DFT results

Formula  Space group  Theory  Remark  Result
monoclinic HfSSe₂  No. 11  r2SCAN  -  net moment per formula unit 0.00 μB
WC-type MoN  P-6m2  r2SCAN  -  net moment 0.00 μB/formula unit
hexagonal CuEuP  No. 194  PBE  -  total spin moment 7.01 μB per formula unit
tetragonal MgMnO₂  No. 123  LDA  not the ground state  net moment per formula unit 4.14 μB
tetragonal HfO₆RuSr₂  No. 87  PBE+rVV10L  -  net magnetic moment 2.0 μB per formula unit
trigonal H₅HfMgNa  No. 156  r2SCAN  -  net moment 0.00 μB per formula unit
Mn2Ge3O8  C2/m  r2SCAN+U  -  magnetic moment 0.00 μB/formula unit
rhombohedral AgCl₆FeRb₂  No. 166  r2SCAN+rVV10  -  total spin moment 0.00 μB per formula unit